Calculated properties

r2SCAN meta-GGA run on Sc₆SnAs₂S₃ (C2/m), 119Sn Mössbauer spectrum finished: tin isomer shift referenced to SnO₂ or CaSnO₃ = 1.99 mm/s, Mössbauer quadrupole splitting of tin = -0.72 mm/s, zz component of the Sn electric-field-gradient tensor in its principal axis system = 8.33 ×10²¹ V/m², ηQ(Sn) = 0.48
r2SCAN+rVV10 run on BaSn2Sb2 (R-3m), 119Sn Mössbauer spectrum finished: tin isomer shift referenced to SnO₂ or CaSnO₃ = 3.06 mm/s, Mössbauer quadrupole splitting of tin = 0.29 mm/s, zz component of the Sn electric-field-gradient tensor in its principal axis system = -3.52 ×10²¹ V/m², ηQ(Sn) = 0.00
r2SCAN meta-GGA run on Mg₃InSn₄ (P4/mmm), 119Sn Mössbauer spectrum finished: tin isomer shift referenced to SnO₂ or CaSnO₃ = 2.58 mm/s, Mössbauer quadrupole splitting of tin = 0.68 mm/s, zz component of the Sn electric-field-gradient tensor in its principal axis system = -7.97 ×10²¹ V/m², ηQ(Sn) = 0.46
r2SCAN meta-GGA run on Sc3ZrSn2 (Cmmm), 119Sn Mössbauer spectrum finished: tin isomer shift referenced to SnO₂ or CaSnO₃ = 1.74 mm/s, Mössbauer quadrupole splitting of tin = -0.43 mm/s, zz component of the Sn electric-field-gradient tensor in its principal axis system = 4.98 ×10²¹ V/m², ηQ(Sn) = 0.48
r2SCAN meta-GGA run on MgAu₂Sn (Cmcm), 119Sn Mössbauer spectrum finished: tin isomer shift referenced to SnO₂ or CaSnO₃ = 2.47 mm/s, Mössbauer quadrupole splitting of tin = -0.65 mm/s, zz component of the Sn electric-field-gradient tensor in its principal axis system = 7.23 ×10²¹ V/m², ηQ(Sn) = 0.70
r2SCAN meta-GGA run on Sr₂MgSn₆ (P-3m1), 119Sn Mössbauer spectrum finished: tin isomer shift referenced to SnO₂ or CaSnO₃ = 2.34 mm/s, Mössbauer quadrupole splitting of tin = 0.99 mm/s, zz component of the Sn electric-field-gradient tensor in its principal axis system = -10.6 ×10²¹ V/m², ηQ(Sn) = 0.91
r2SCAN meta-GGA run on Y₃IrPt₂In₂Sn (Amm2), 119Sn Mössbauer spectrum finished: tin isomer shift referenced to SnO₂ or CaSnO₃ = 1.64 mm/s, Mössbauer quadrupole splitting of tin = 0.16 mm/s, zz component of the Sn electric-field-gradient tensor in its principal axis system = -1.97 ×10²¹ V/m², ηQ(Sn) = 0.21
r2SCAN meta-GGA run on Mn3Pd12Sn (P4/mmm), 119Sn Mössbauer spectrum finished: tin isomer shift referenced to SnO₂ or CaSnO₃ = 1.63 mm/s, Mössbauer quadrupole splitting of tin = 0.04 mm/s, zz component of the Sn electric-field-gradient tensor in its principal axis system = -0.44 ×10²¹ V/m², ηQ(Sn) = 0.00
r2SCAN meta-GGA run on Y₆SnSe₃S₂ (C2/m), 119Sn Mössbauer spectrum finished: tin isomer shift referenced to SnO₂ or CaSnO₃ = 1.91 mm/s, Mössbauer quadrupole splitting of tin = 0.15 mm/s, zz component of the Sn electric-field-gradient tensor in its principal axis system = -1.80 ×10²¹ V/m², ηQ(Sn) = 0.50
r2SCAN meta-GGA run on CaAu₁₁Sn (C2/m), 119Sn Mössbauer spectrum finished: tin isomer shift referenced to SnO₂ or CaSnO₃ = 1.62 mm/s, Mössbauer quadrupole splitting of tin = 0.63 mm/s, zz component of the Sn electric-field-gradient tensor in its principal axis system = -7.35 ×10²¹ V/m², ηQ(Sn) = 0.50
r2SCAN meta-GGA run on CuPdSnS₄ (Imma), 119Sn Mössbauer spectrum finished: tin isomer shift referenced to SnO₂ or CaSnO₃ = 1.36 mm/s, Mössbauer quadrupole splitting of tin = 0.46 mm/s, zz component of the Sn electric-field-gradient tensor in its principal axis system = -5.53 ×10²¹ V/m², ηQ(Sn) = 0.06
r2SCAN+rVV10 run on YAuSnSe₃ (Pnma), 119Sn Mössbauer spectrum finished: tin isomer shift referenced to SnO₂ or CaSnO₃ = 3.25 mm/s, Mössbauer quadrupole splitting of tin = -0.82 mm/s, zz component of the Sn electric-field-gradient tensor in its principal axis system = 8.76 ×10²¹ V/m², ηQ(Sn) = 0.89
r2SCAN meta-GGA run on Mg₂In₂Sn (C2/c), 119Sn Mössbauer spectrum finished: tin isomer shift referenced to SnO₂ or CaSnO₃ = 2.34 mm/s, Mössbauer quadrupole splitting of tin = -0.80 mm/s, zz component of the Sn electric-field-gradient tensor in its principal axis system = 9.70 ×10²¹ V/m², ηQ(Sn) = 0.05
r2SCAN+rVV10 run on TlAg2SnCl8 (P-1), 119Sn Mössbauer spectrum finished: tin isomer shift referenced to SnO₂ or CaSnO₃ = 0.82 mm/s, Mössbauer quadrupole splitting of tin = -0.10 mm/s, zz component of the Sn electric-field-gradient tensor in its principal axis system = 1.03 ×10²¹ V/m², ηQ(Sn) = 0.95
r2SCAN meta-GGA run on CeCuSn (P6₃mc), 119Sn Mössbauer spectrum finished: tin isomer shift referenced to SnO₂ or CaSnO₃ = 1.79 mm/s, Mössbauer quadrupole splitting of tin = -0.41 mm/s, zz component of the Sn electric-field-gradient tensor in its principal axis system = 4.91 ×10²¹ V/m², ηQ(Sn) = 0.02